Computed values

monoclinic Tl3YAc2Te6 (space group No. 12) (under biaxial strain of -1% in the (010) plane) was studied in DFT-PBEsol, where its lowest optical phonon frequency at Γ (imaginary shown as negative) equals 32.81 cm^-1.
Within DFT-PBEsol, trigonal Zn3Hg2MgS6 (space group No. 156) is found to have a lowest optical phonon frequency at Γ (imaginary shown as negative) of 21.07 cm^-1.